DFT results

compound & symmetry & theory & result \\
\hline
NaHF2 & Pnnm & SevenNet-l3i5 (machine-learned potential) & unit cell volume 93.02 Å³; number of atoms in the cell 8 \\
Zr11Co4Zn9 & Cmmm & r2SCAN & unit cell volume (Z = 2) 833.3 Å³ \\
Ba5W2O11 & No. 1 & r2SCAN & unit cell volume 330.1 Å³; number of formula units Z 1 \\
InLiZnS2 & No. 119 & PBEsol & unit cell volume (10 atoms) 195.7 Å³; volume per atom 19.57 Å³ \\